Calculations on Ba1 Bi15 O48 Ti12 [P1] with r2SCAN yield a hole mass (at 2° from the normal to the ac plane) of 1.3 m_e and a hole mass (at 2° from a) of 4.1 m_e.

With HSE06+D3, we obtain for CdPo [F-43m] a formation energy of -0.25 eV/atom.

Calculations on neptunium trichloride [P63/m] with r2SCAN+U yield a site moments (Np) of 3.78 μB.

Calculations on Cr1 La1 O6 Ta1 [P-31c] with r2SCAN+U yield an energy above hull of 64 meV/atom, a density of 6.52 g/cm³ and a formation energy with spin-orbit coupling of -3.040 eV/atom.

Calculations on CaAu8Bi3 [R3m] with r2SCAN yield a states at the Fermi level of 0.25 per eV per atom.

With r2SCAN, we obtain for Al9 Cu2 La1 [I41/amd] a mean Bader charge (La) of 1.33 e, a mean Bader charge (Cu) of -1.74 e and a mean Bader charge (Al) of 0.24 e.

With r2SCAN, we obtain for In8 Pb7 Sr21 [Fm-3m] a bulk modulus of 30 GPa.

With r2SCAN, we obtain for Ni2Rh2Zn3 [C2/m] a permittivity at 633 nm (ε1) of -8.1 and a permittivity at 633 nm (ε2) of 20.

Experimentally, CuI (F-43m) has a cohesive energy of 124.6 kcal/mol (298 K) and a density of 5.7 g/cm³. Experimentally, CuI (marshite, F-43m) has a formation enthalpy of -67.8 kJ/mol (298 K). Calculations on β-cuprous iodide [P-3m1] with r2SCAN+rVV10 yield an energy above hull of 13 meV/atom, a cohesive energy of 2.97 eV/atom, a density of 6.04 g/cm³ and a formation energy with spin-orbit coupling of -0.166 eV/atom.

With r2SCAN, we obtain for Au2 Pt1 Sn4 [C2/m] an interband ε2 (3 eV) of 13 and an interband ε2 (5 eV) of 5.5.

Calculations on K2Cd(N3)4 [C2/m] with r2SCAN yield a distance to the next valence band of 0.09 eV.

With r2SCAN, we obtain for Nd1 Os2 Si2 (103) [I4/mmm] (Os-terminated, with Si beneath) a surface energy of 1.94 J/m2.